Simulation summary

Fe<sub>6</sub>SnGe [P4/mmm, #123] | LDA | conventional cell volume 95.43 Å³ | number of formula units Z 1
Al4AsPS3 [P-6m2] | PBE+D3 | conventional cell volume (Z = 1) 173.1 Å³
MgFeCu2 [P-1] | r²SCAN | conventional cell volume 652.8 Å³ | number of formula units Z 12
Rb<sub>2</sub>GeF<sub>2</sub>Cl<sub>4</sub> [C2/m, #12] | r²SCAN+SOC | conventional cell volume (18 atoms) 457.6 Å³